DFT results

formula, space group, case, functional, remark, result
Bi₂O₂Se, C2/c, "O-site N, in the growth that favours it most", r²SCAN+rVV10 with HSE06 band edges, further charges may be stable, ΔHf (EF = E_VBM + Eg/2) 2.67 eV
Ga6AlP5As2, R3m, -, hybrid DFT (HSE06), -, computed lowest direct band-gap energy E_dir 2.116 eV; directional harmonic mean hole mass ⟨1/mh*⟩⁻¹ 0.259 m_0
ThPaGeTe, P4/nmm, -, DFT (r2SCAN), -, mass per unit volume 10.53 g/cm³; E_compound − E_competing phases 276 meV/atom; atomisation energy per atom 5.32 eV atom⁻¹; density of states at the Fermi energy 0.93 per eV per atom
Au₃Si, Pmmn, -, DFT (r2SCAN), -, Au 5d partial density of states at the Fermi level per eV per Au atom 0.082; Si 3p partial density of states at the Fermi level per eV per Si atom 0.35
GaAl2PSb2, P1, "neutral P-on-Sb antisite (site 2 of 4), 24-atom cell", PBE0, -, computed largest energy gap near the Fermi level 1.649 eV; computed energy of the lowest unoccupied state relative to the highest occupied state 1.649 eV
MnGaGeO₅, Pnnm, -, r²SCAN+U, -, magnetic moment per atom 0.00 μB/atom
Mg₅Ga₄, C2/m, -, DFT (r2SCAN), -, elastic stiffness constant C46 2.0 GPa
Y2AuSi2, C2/m, -, DFT (r2SCAN), -, number of electrons in occupied 4d states per Y atom 2.2; band center ε_4d − EF of occupied Y states -2.55 eV; number of electrons in occupied 5d states per Au atom 9.5; band center ε_5d − EF of occupied Au states -5.82 eV; number of electrons in occupied 3p states per Si atom 3.1; band center ε_3p − EF of occupied Si states -3.30 eV